Computed values

Crystal; Symmetry; Functional; Result
Nb2Sb4O15; P21; r2SCAN meta-GGA; "unit cell volume 618.7 Å³; number of formula units Z 2"
Ni4GaSn2Sb; I4/mmm, No. 139; r²SCAN+rVV10; "unit cell volume 267.6 Å³; number of formula units Z 2"
K2CdGeTe4; I-42m, No. 121; r²SCAN+rVV10; "unit cell volume 523.5 Å³; number of atoms in the cell 16; volume per atom 32.72 Å³"
Hf4CN3; P-3m1, No. 164; MACE-MPA-0 (machine-learned potential); unit cell volume (8 atoms) 95.72 Å³
Sr2Ti2AsF5; R-3m; r²SCAN+U; "unit cell volume (hexagonal axes) 521.1 Å³; number of formula units Z 3; volume per atom 17.37 Å³"
InAl2; I4/mmm; vdW-DF3-opt1; "unit cell volume (6 atoms) 120.6 Å³; volume per atom 20.09 Å³"
RhTeS; P2_13, No. 198; r2SCAN meta-GGA; unit cell volume (Z = 4) 231.0 Å³
ZrRhPdCu; Pmmm; r2SCAN meta-GGA; unit cell volume (Z = 1) 60.22 Å³